{"compound": "Na2BeSe2", "space_group": "Ibam", "method": "DFT (r2SCAN)", "hole effective mass along [001] [mₑ]": 1.2, "hole eff. mass (a direction) [mₑ]": 2.9, "hole effective mass along the b axis [mₑ]": 9.6}
{"compound": "Li2BaSnO4 (lithium barium tin oxide)", "space_group": "I-42m, no. 121", "method": "DFT (r2SCAN)", "minimum optical phonon frequency ω_min at the Γ point (imaginary modes negative) [cm-1]": 131.0}
{"compound": "Rb3AcV2O8 (rubidium actinium vanadium oxide)", "space_group": "P-3m1, no. 164", "method": "hybrid DFT (HSE06)", "theoretical Eg (direct) [eV]": 5.20, "theoretical SOC-corrected band gap [eV]": 5.12, "theoretical minimum vertical band gap in the presence of SOC [eV]": 5.12}
{"compound": "Li3Nb6O11", "space_group": "P-3m1", "method": "DFT (r2SCAN)", "PDOS(EF) of niobium 4d orbitals per eV per atom of Nb": 0.098, "PDOS(EF) of oxygen 2p orbitals per eV per atom of O": 0.013}
{"compound": "SiH3F", "space_group": "P21/c, no. 14", "method": "r2SCAN+rVV10", "mean Bader atomic volume of silicon [Å^3]": 5.2, "mean Bader atomic volume of hydrogen [Å^3]": 13.2, "mean Bader atomic volume of fluorine [Å^3]": 16.5}
{"compound": "ZrMn6Sn4Ge2 (zirconium manganese tin germanide)", "space_group": "P6/mmm, no. 191", "method": "DFT (r2SCAN)", "net magnetic moment μ [μB per atom]": 0.00}
{"compound": "1L-PbI2 supported on ZrN(100)", "method": "r2SCAN+rVV10", "remark": "the sheet didn't stay whole", "energy per unit area to separate the interface into unrelaxed slabs [J m⁻²]": 1.79, "height of the monolayer above the substrate surface [angstrom]": 2.98, "contact work function [eV]": 2.23, "change in vacuum level upon adsorption of the 2D material [eV]": 2.87}
{"compound": "CsCuS4 (cesium copper sulfide)", "space_group": "P212121, no. 19", "method": "r2SCAN+rVV10", "maximum phonon wavenumber [cm-1]": 485, "ωLO,max at Γ [cm-1]": 485, "mean phonon frequency [cm-1]": 192, "ΘD from the first moment of the phonon DOS [K]": 369, "widest phononic band gap [cm-1]": 66, "ZPE [meV per atom]": 35.7}
{"compound": "Zr6NiIr5 intermetallic", "space_group": "Immm, no. 71", "method": "DFT (r2SCAN)", "unscreened free-carrier plasma energy ħω_p [eV]": 4.57, "minimum unscreened ħω_p over polarizations [eV]": 3.75, "energy of the lowest plasmon mode [eV]": 14.59, "plasmonic FOM (−Re ε/Im ε) at 633 nm": 0.15, "solar-weighted absorptance of an optically thick sample [%]": 39, "fraction of daylight transmitted by a 10-nm-thick film [%]": 34}
{"compound": "Na3Mn2SbO6", "space_group": "C2/m", "method": "r2SCAN+U and HSE06", "frequency of the most intense IR-active phonon [cm-1]": 366, "intensity of the strongest IR band [km/mol]": 951, "total IR intensity [km/mol]": 5744, "maximum polar LO phonon wavenumber [cm-1]": 628}
{"compound": "Ca3Rh8B6 (calcium rhodium boride)", "space_group": "Fmmm, no. 69", "system": "n-type carriers", "method": "r2SCAN + SOC", "remark": "The undoped crystal's own electrons and holes change the coefficient by 10 μV/K or more up to 10²¹ per cm³ at 300 K, up to 10²¹ at 600 K and up to 10²¹ at 900 K, and the second set's often at heavier doping and lower temperature too. Those values, of which some even have their sign reversed, hang on the overlap, and on giving electrons and holes the same relaxation time. r2SCAN can close a real gap", "S at carrier concentration 1e+18 cm⁻³ and T = 300 K [uV/K]": 0, "S at carrier concentration 1e+19 cm⁻³ and T = 300 K [uV/K]": 0, "S at carrier concentration 1e+20 cm⁻³ and T = 300 K [uV/K]": 0, "S at carrier concentration 1e+21 cm⁻³ and T = 300 K [uV/K]": 1}
{"compound": "tetragonal BaMoO4(101) grown on hexagonal CdSe(10-10)", "method": "r2SCAN+rVV10", "work of separation [J m⁻²]": 0.467, "shortest interatomic distance across the interface [angstrom]": 2.28, "interfacial dipole energy [eV]": -1.56}